Simulation summary

formula & symmetry & method & result \\
\hline
CsRb$_{2}$InI$_{4}$ & P2/m & r2SCAN+rVV10 & conventional cell volume (Z = 1) 390.3 Å³ \\
HgHfF$_{6}$ & Fm$\bar{3}$m & DFT-r2SCAN & conventional cell volume 629.1 Å³; number of atoms in the cell 32; volume per atom 19.66 Å³ \\
AsTe & I4/mmm & DFT (LDA) & conventional cell volume (8 atoms) 210.2 Å³; volume per atom 26.28 Å³ \\
beta-SeCl$_{4}$ & - & rVV10 & conventional cell volume (80 atoms) 2113 Å³; volume per atom 26.41 Å³ \\
Rb$_{2}$TaNbO$_{6}$ & R3m & DFT-r2SCAN & conventional cell volume (hexagonal axes) 404.4 Å³; number of formula units Z 3 \\
wolframite-type GaNbO$_{4}$ & - & DFT-r2SCAN & conventional cell volume 127.2 Å³; number of formula units Z 2 \\
Ti4NiAu & P4/mmm & DFT-HSE06 & conventional cell volume 93.86 Å³; number of formula units Z 1 \\
Mg$_{2}$SiS$_{4}$ & I$\bar{4}$2m & DFT-PBEsol & conventional cell volume 321.9 Å³; number of atoms in the cell 14 \\
fergusonite LuNbO4 & C2/c & DFT-r2SCAN & conventional cell volume (24 atoms) 284.6 Å³ \\
CaPbTe$_{2}$ & P4/mmm & DFT-PBEsol & conventional cell volume 130.0 Å³; number of atoms in the cell 4; volume per atom 32.50 Å³ \\
Sr$_{4}$AlGa$_{5}$ & Amm2 & DFT-r2SCAN & conventional cell volume 564.1 Å³; number of atoms in the cell 20; volume per atom 28.20 Å³ \\
Co$_{2}$Ni$_{2}$Ir & C2/m & DFT-r2SCAN & conventional cell volume 115.3 Å³; number of atoms in the cell 10 \\